Computed values

[HSE06] PbHfO4 [P2/c]: calculated minimum direct band gap = 3.25 eV